Calculated properties

Al4TiO8 in C2/m, F on O's site, site 4i at 0.17 0 0.23
functional: r²SCAN with HSE06 band edges
remark: further charges may be stable; Its formation energy is below zero at every Fermi level, so either the crystal takes up this defect in bulk, or a competing phase that would limit it isn't listed
0–0 transition energy for hole capture starting from charge state 0: 3.26 eV
relaxation energy for hole capture in charge state 0: 0.87 eV
average vibrational quantum for hole capture by a center of charge 0: 90 meV
lower bound on the electron–phonon coupling strength (Huang–Rhys S) for hole capture at defect charge 0: 9.7
classical barrier ΔE$_{b}$ for non-radiative hole capture in the 0 charge state: 1.63 eV
peak emission energy E$_{em}$ for hole capture at charge 0 (if radiative): 2.38 eV

Ni$_{2}$B in I4/mcm, nickel diffusion via vacancies, path: the easiest
functional: r²SCAN on a learned potential's paths
migration energy barrier: 1.26 eV

MnPtAsO$_{6}$ in C2/c
functional: r²SCAN+U
size of the spin moment per manganese atom with spin-orbit interaction included: 3.58 Bohr magnetons
total spin magnetization with SOC: 4.01 μB per formula unit

Cs$_{3}$SrCa$_{2}$F$_{9}$ in P$\bar{3}$m1
functional: r²SCAN shifted to the HSE06 gap
n$_{∞}$: 1.49
high-frequency dielectric constant: 2.23
refractive index n (λ = 589 nm): 1.50
birefringence Δn at long wavelengths: 0.000
refractive-index anisotropy at 589 nm: 0.000
ν$_{d}$: 89

TaTi2Se6 in C2/m, -3.6% biaxial strain in the (001) plane, other dimensions held
functional: HSE06+D3(BJ)
computed band gap: 0.00 eV

Mg$_{2}$HgZnSe$_{4}$ in I$\bar{4}$2m
functional: r2SCAN
remark: signs depend on the cell's orientation
second harmonic generation (SHG) coefficient d$_{14}$: -21.4 pm/V

BaZn$_{2}$Hf$_{2}$O$_{7}$ in I4/mmm
functional: HSE06
computed band gap: 4.63 eV

CsErCdTe3 in Cmcm, Ba on Cs's site
functional: HSE06
remark: 4f levels left out
(-1/+1) charge transition level above the VBM: 2.00 eV
(-1/+1) charge transition level below the CBM: 0.19 eV